Simulation summary

DFT-r2SCAN run on Sr3ZnO4 (Cmmm) finished: ∂E_g/∂p = 65.9 meV/GPa, calculated ∂E_g/∂(ln V) = -4.90 eV, modulus of hydrostatic compression = 74.3 GPa
DFT-r2SCAN run on AlBa₂F₇ (C2/c, monoclinic) finished: ∂E_g/∂p = 103 meV/GPa, calculated ∂E_g/∂(ln V) = -5.54 eV, calculated direct-gap volume deformation potential a_V = -5.54 eV, modulus of hydrostatic compression = 53.7 GPa
DFT-r2SCAN run on SnTa2O6 (C2/c) finished: ∂E_g/∂p = -25.8 meV/GPa, calculated ∂E_g/∂(ln V) = 3.10 eV, calculated direct-gap volume deformation potential a_V = 3.27 eV, modulus of hydrostatic compression = 120 GPa
DFT-r2SCAN run on CrMg₂N₄Zn (I4̄2m, tetragonal) finished: ∂E_g/∂p = 7.4 meV/GPa, calculated ∂E_g/∂(ln V) = -1.09 eV, calculated direct-gap volume deformation potential a_V = -1.90 eV, modulus of hydrostatic compression = 147 GPa